Li2H (R-3m)
functional: r²SCAN+D3
atomic volume: 11.2 Å³/atom

VAu4 (I4/m)
functional: DFT-r2SCAN
atomic volume: 17.0 Å³/atom